Simulation summary

Formula & Symmetry & Theory & Spectral position of the reflectivity minimum [nm] & R$_{min}$ at the reflectivity dip [%] \\
\hline
tetragonal V$_{2}$Fe$_{3}$ & I4/mmm & r²SCAN & 540 & 49 \\
tetragonal La$_{5}$Bi$_{4}$As & I4/mmm & r2SCAN+rVV10 & 620 & 35 \\